DFT results

Compound & Space group & Method & Remark & Net magnetic moment [μB/formula unit] \\
\hline
tetragonal BiGaO$_3$ & P4mm & r2SCAN+rVV10 & - & 0.00 \\
cubic Nb$_6$PdPt & Pm-3 & DFT-r2SCAN & - & 0.00 \\
triclinic Li$_3$Y$_2$MnS$_6$ & P-1 & DFT-r2SCAN & - & 4.00 \\
Co2MnGe & Fm-3m & MS2 & - & 5.0 \\
Ni9In2Sb & P4/mmm & DFT-r2SCAN & - & 0.00 \\
HoBi & Fm-3m & DFT-PBE & other calculations of this phase find no net moment & 3.74 \\
orthorhombic Ca(NH$_2$)Br & Imma & DFT-r2SCAN & - & 0.00 \\
Nb2BN & Cmcm & DFT-r2SCAN & - & 0.00 \\
monoclinic MnIrGe$_2$ & P2$_1$ & DFT-r2SCAN & - & 0.00 \\
orthorhombic Nb$_6$AgTe & Cmcm & DFT-r2SCAN & - & 0.00 \\
cubic LiCrS$_2$ & Fd-3m & r2SCAN+rVV10 & - & 3.0 \\
orthorhombic CoNi & Pmma & DFT-r2SCAN & - & 2.6 \\
rhombohedral ZrTiFeAl$_3$ & R3m & DFT-PBEsol & another spin order may be lower & 1.44 \\
Ni2SiO4 & Fd-3m & r2SCAN0 & in its own antiferromagnetic order & 0.00 \\
tetragonal Cu$_4$O$_3$ & I4$_1$/amd & DFT-r2SCAN & - & 0.00 \\
monoclinic SrYO$_2$ & C2/m & DFT-r2SCAN & the magnetic order is undecided & 0.0 \\